Calculated properties

crystal & space group & theory & formation energy [eV/atom] \\
\hline
Pt3CuSi5 & C2/c & r2SCAN & -0.4 \\